MoAlO3 (No. 11); r2SCAN+U; RMS atomic displacement (O, a axis, 298 K) 0.073 Å; r.m.s. amplitude of vibration of oxygen parallel to the b axis at 298 K 0.070 Å; root-mean-square displacement of oxygen along the c axis at 298 K 0.077 Å
monoclinic lanthanum vanadate; r²SCAN; RMS atomic displacement (La, a axis, 298 K) 0.080 Å; r.m.s. amplitude of vibration of lanthanum parallel to the b axis at 298 K 0.076 Å; root-mean-square displacement of lanthanum along the c axis at 298 K 0.079 Å; RMS atomic displacement (V, a axis, 298 K) 0.068 Å; r.m.s. amplitude of vibration of vanadium parallel to the b axis at 298 K 0.074 Å; root-mean-square displacement of vanadium along the c axis at 298 K 0.074 Å
Ca2BaAs2 (No. 164); r2SCAN+rVV10; root-mean-square displacement of barium along the c axis at 298 K 0.105 Å; rms displacement of Ba perpendicular to c at 298 K 0.111 Å; root-mean-square displacement of calcium along the c axis at 298 K 0.109 Å; rms displacement of Ca perpendicular to c at 298 K 0.106 Å; root-mean-square displacement of arsenic along the c axis at 298 K 0.106 Å; rms displacement of As perpendicular to c at 298 K 0.101 Å
CrB-type vanadium monoboride; r²SCAN; RMS atomic displacement (V, a axis, 298 K) 0.046 Å; r.m.s. amplitude of vibration of vanadium parallel to the b axis at 298 K 0.044 Å; root-mean-square displacement of vanadium along the c axis at 298 K 0.044 Å; RMS atomic displacement (B, a axis, 298 K) 0.058 Å; r.m.s. amplitude of vibration of boron parallel to the b axis at 298 K 0.059 Å; root-mean-square displacement of boron along the c axis at 298 K 0.054 Å